Compound & Symmetry & Method & Result \\
\hline
AlTaO4 & Cmcm & r²SCAN & volume of the unit cell (Z = 4) 283.2 Å³ \\
Y2Co2SnSiC & Cm & r²SCAN & volume of the unit cell (14 atoms) 237.0 Å³ \\
LiAuF4 & I4/mcm & r2SCAN+D3(BJ) & volume of the unit cell 289.1 Å³; number of formula units Z 4 \\
Mn₃Fe & Immm, #71 & r²SCAN & volume of the unit cell 100.6 Å³; number of formula units Z 2 \\
Si₂C₅ & Pna2₁, #33 & r²SCAN & volume of the unit cell 344.4 Å³; number of atoms in the cell 28 \\
MoIn₄ & Im-3m, #229 & WC & volume of the unit cell 255.3 Å³; number of formula units Z 2 \\
SnGe₅Si₂ & Cmm2, #35 & GGA-PBEsol & volume of the unit cell 374.5 Å³; number of formula units Z 2 \\
WP2 & P-6m2 & GGA-PBE & volume of the unit cell 50.06 Å³; number of atoms in the cell 3 \\
InAl₃N₄ & Amm2, #38 & PET-OMat-S (machine-learned potential) & volume of the unit cell 190.6 Å³; number of formula units Z 2 \\
PtCd₇Si₈As₄P₁₂ & P1, #1 & r2SCANh & volume of the unit cell 683.2 Å³; number of atoms in the cell 32; volume per atom 21.35 Å³ \\
VN₂S₆ & R3, #146 & r2SCAN+D3(BJ) & volume of the unit cell (hexagonal axes) 461.9 Å³; number of atoms in the cell 27; volume per atom 17.11 Å³ \\
LiCd₂InTe₄ & I-42m, #121 & HSE & volume of the unit cell (16 atoms) 548.0 Å³ \\
RaSrSTe & R3m, #160 & r²SCAN & volume of the unit cell (hexagonal axes) 442.5 Å³; number of formula units Z 3 \\
Sn2Si3 & Imm2 & DFT-LDA & volume of the unit cell 500.3 Å³; number of formula units Z 4 \\
Mg₆SbP₂As & C2/m, #12 & PET-OMat-S (machine-learned potential) & volume of the unit cell (20 atoms) 478.7 Å³ \\
Rh3NiGa2 & P-3m1 & HSE & volume of the unit cell 79.47 Å³; number of formula units Z 1 \\
Hf₂CdN & P6₃/mmc, #194 & r²SCAN & volume of the unit cell 134.2 Å³; number of formula units Z 2 \\
SrC₄O₄ & I4/mcm, #140 & r2SCAN+rVV10 & volume of the unit cell 438.5 Å³; number of atoms in the cell 36; volume per atom 12.18 Å³ \\
Cr2B & I4/mcm & PET-OMat-S (machine-learned potential) & volume of the unit cell 113.0 Å³; number of atoms in the cell 12 \\
α-VIr & - & r2SCAN+D3 & volume of the unit cell (Z = 4) 107.1 Å³ \\
Ag₂TiO₃ & C2/c, #15 & r2SCAN+rVV10 & volume of the unit cell (Z = 8) 620.2 Å³; volume per atom 12.92 Å³ \\
ZrO2 & R-3 & r²SCAN & volume of the unit cell (hexagonal axes) 685.8 Å³; number of formula units Z 18 \\
rock-salt PbSe & Fm-3m, #225 & DFT-LDA & volume of the unit cell (Z = 4) 216.4 Å³ \\
Ba₂MgSeO₆ & Fm-3m, #225 & PET-OMat-S (machine-learned potential) & volume of the unit cell (40 atoms) 526.8 Å³ \\